DFT results

hexagonal trilithium phosphide; PBEsol; reciprocal of the direction-averaged inverse hole effective mass: 0.654 mₑ; isotropic shear modulus μ (Hill approximation): 35.92 GPa; polycrystalline Young's modulus (Hill): 83.69 GPa; elastic constant C11: 103.6 GPa; elastic constant C12: 22.58 GPa
YMn₂SnSi (space group I4mm, No. 107); PBEsol+DMFT; long-time d-shell moment in the paramagnet (maximum over sites): 2.336 Bohr magnetons; largest instantaneous d-shell magnetic moment: 2.853 Bohr magnetons
AgBi3O2(PO4)2 (space group P1), Sr on Ag's site; r2SCAN with HSE06 band edges; no. of unpaired e⁻ (charge +1): 0.00; no. of unpaired e⁻ (charge 0): 1; no. of unpaired e⁻ (charge -1): 0.00
ScSbSe₃ (space group P2₁/m, No. 11); r²SCAN (remark: without LO-TO splitting); highest-frequency Γ mode without LO–TO splitting: 283 cm-1
SrLaAg₂Pb₂ (space group P3̄m1, No. 164); PBEsol; average volume per atom: 27.5 Å^3/atom
AuCrS₄ (space group P2/m, No. 10), at T = 300 K; r²SCAN; median phonon group velocity (heat-carrying modes, κ_max direction): 2.3 km s⁻¹; median lifetime of heat-carrying phonons along the direction of highest thermal conductivity: 34 ps
Ca₂Ir (space group I4/mcm, No. 140); r²SCAN; reflectance trough wavelength: 470 nm; dip reflectance: 39 %
In₅P₄Sb (space group I4̄, No. 82); r²SCAN; m_e*: 0.06 mₑ